Calculated properties

r2SCAN run on tetragonal Mo2YSi2C (P4/mmm) finished: unit cell volume (Z = 1) = 93.36 Å³
LDA run on ZrTiGe2 (P4/mmm) finished: unit cell volume (4 atoms) = 71.77 Å³